Simulation summary

r2SCAN gives CuTi3S6 [R-3] a DOS at EF of 0.39 per eV per atom.

r2SCAN+U predicts that Cu9Mg8Fe3Sb4O27 [P321] has a stabilization energy of the most stable spin configuration found, collinear or not, relative to the trial's own configuration of 22.1 meV per magnetic atom, a non-collinear energy gain ΔE at fixed cell and atomic positions of 25.3 meV per magnetic atom, an angle between the closest noncollinear magnetic moments of 120 degrees, an E(lowest collinear) − E(noncollinear) of 22.1 meV per magnetic atom, an energy gain of noncoplanar order over the lowest coplanar or collinear state of 0.0 meV per magnetic atom and a stabilization energy of the lowest collinear or noncollinear state relative to the ferromagnet of 321 meV per magnetic atom.

r2SCAN with spin–orbit coupling gives C13H13F2IN2 [P-1] an energy separation of the spin-split valence bands of 0.00 meV, a coefficient α of the SOC-induced valence-band spin splitting of 0.00 eV Å, a CB spin splitting of 0.00 meV and a conduction-band spin-splitting coefficient α of 0.00 eV Å.

r2SCAN gives Zr2CuAl5 [Pbam] an imaginary part of the dielectric constant due to interband transitions at 0.5 eV of 39, an imaginary part of the dielectric constant due to interband transitions at 0.75 eV of 21, an imaginary part of the dielectric constant due to interband transitions at 1 eV of 16, an imaginary part of the dielectric constant due to interband transitions at 1.25 eV of 17, an imaginary part of the dielectric constant due to interband transitions at 1.5 eV of 18 and an imaginary part of the dielectric constant due to interband transitions at 2 eV of 19.

HSE06 with spin-orbit coupling predicts that Pb3BiAuS5 [Cm] has a bandgap calculated using HSE06 with SOC of 0.76 eV, a HSE06 spin splitting at the valence band maximum of 20 meV, a linear-in-k spin-splitting parameter of the valence band edge from HSE06 of 0.47 eV Å, a Rashba character of the spin texture around the valence band maximum in HSE06 of 87 %, a single-axis spin fraction at the valence band edge in HSE06 of 71 % and an overall single-axis fraction of the VBM spin texture (HSE06) of 71 %.

r2SCAN+rVV10 shifted to the HSE06 gap gives RbNdSe2 [R-3m] a refractive index in the long-wavelength limit of 2.27, an optical permittivity ε_opt of 5.15, a n(589 nm) of 2.42, a Δn (long-wavelength limit) of 0.121, a birefringence at a wavelength of 589 nm of 0.169 and an Abbe number of 10.

r2SCAN predicts that Ir3Te2Se6 [R-3] has a modulus of rigidity (G) of 56.9 GPa, an E of 140 GPa, a Poisson ratio of 0.23, a D_calc of 9.11 g/cc, a hydrostatic bulk modulus of 85.2 GPa and a universal elastic anisotropy index of 0.32.

r2SCAN+rVV10 gives AgB4O6F [C2] an average on-site force constant of Ag of 50 N/m, an average on-site force constant of B of 640 N/m, an average on-site force constant of O of 471 N/m and an average on-site force constant of F of 204 N/m.

r2SCAN with HSE06 band edges predicts that interstitial O in barite-type SrSO4 (in the growth limit that most favours this defect) has a defect formation energy at mid-gap of 2.72 eV.

r2SCAN+rVV10 with HSE06 band edges predicts that Zn-site Al in La3ZnGaSe7 [P63] has a ZPL (e⁻ capture at q = +1) of 1.24 eV, a dFC (electron capture, initial charge state +1) of 0.57 eV, a ⟨ħω⟩ (e⁻ capture, initial q = +1) of 15 meV, a HR factor S, lower limit (e⁻ capture, charge state +1) of 37.6, a classical nonradiative multiphonon (NMP) barrier for electron capture in charge state +1 of 0.19 eV and a peak photon energy emitted if electron capture by the +1 charge state is radiative of 0.67 eV.

r2SCAN+U gives Mg2CrO4 [C2/c] a Curie-Weiss temperature θCW of 33 K.

r2SCAN+D3(BJ) gives ZrTeS2 [Pm] a N(E) within ~0.2 eV of EF of 0.037 states/eV per atom.

r2SCAN predicts that La2PdAl10 [I4/mmm] has an energy width ΔE of the hyperbolic window of 0.00 eV and an interband ε2 averaged over 800–2500 nm of 42.

r2SCAN predicts that TaNiPt [C2/m] (biaxially strained by +1% in the (001) plane) has a longest center-to-vertex distance in the Ta coordination polyhedron of 2.830 Å and an out-of-plane strain ε⊥ for the (001) orientation of -0.837 %.

r2SCAN predicts that Y2IrCuGa4 [Amm2] has an orbital-resolved DOS at EF for Y 4d (eV⁻¹ per Y atom) of 0.56, an orbital-resolved DOS at EF for Ir 5d (eV⁻¹ per Ir atom) of 0.34, an orbital-resolved DOS at EF for Cu 3d (eV⁻¹ per Cu atom) of 0.077, an orbital-resolved DOS at EF for Ga 4s (eV⁻¹ per Ga atom) of 0.024 and an orbital-resolved DOS at EF for Ga 4p (eV⁻¹ per Ga atom) of 0.24.

r2SCAN gives WRh4Pt4 [I4/mmm] an imaginary part of the dielectric constant due to interband transitions at 3 eV of 21 and an imaginary part of the dielectric constant due to interband transitions at 5 eV of 5.6.